compound	functional	work of separation [J/m²]	shortest distance across [Å]	interface dipole [eV]
orthorhombic Cu$_2$ZnSiS$_4$ (010)/orthorhombic Rb$_2$S$_3$ (110)	r2SCAN+rVV10	0.43	2.26	1.38